* Ti₂VO₅ (C2/c, monoclinic): r2SCAN+U vibrational entropy (50 K) 4.0 J/(mol K), vibrational entropy (100 K) 22.4 J/(mol K), vibrational entropy (200 K) 76.8 J/(mol K), vibrational entropy (298 K) 129.6 J/(mol K), vibrational entropy (600 K) 248.8 J/(mol K), vibrational entropy (1000 K) 345.6 J/(mol K)
* Cs₂HAsO₄·2H₂O (P2₁/c, monoclinic): r2SCAN vibrational entropy (50 K) 57 J/(mol K), vibrational entropy (100 K) 127 J/(mol K), vibrational entropy (200 K) 230 J/(mol K), vibrational entropy (298 K) 307 J/(mol K), vibrational entropy (600 K) 473 J/(mol K), vibrational entropy (1000 K) 617 J/(mol K)
* B2 RuGa (Pm3̄m, cubic): r2SCAN vibrational entropy (50 K) 5.0 J/(mol K), vibrational entropy (100 K) 20.4 J/(mol K), vibrational entropy (200 K) 47.0 J/(mol K), vibrational entropy (298 K) 65.2 J/(mol K), vibrational entropy (600 K) 99.0 J/(mol K), vibrational entropy (1000 K) 124.2 J/(mol K)
* NaH₆TeO₆F (R3, rhombohedral): r2SCAN+rVV10 vibrational entropy (50 K) 15 J/(mol K), vibrational entropy (100 K) 54 J/(mol K), vibrational entropy (200 K) 132 J/(mol K), vibrational entropy (298 K) 202 J/(mol K), vibrational entropy (600 K) 368 J/(mol K), vibrational entropy (1000 K) 519 J/(mol K)